crystal & space group & case & theory & energy difference ΔE with respect to the P6/mmm phase [meV/atom] \\
\hline
simple hexagonal Si & P6/mmm & started as Cmcm & RPA@r2SCAN & 0.00 \\